Within HSE06, Ir2Sr3C (space group C2/c) is found to have a computed energy band gap of 0.00 eV.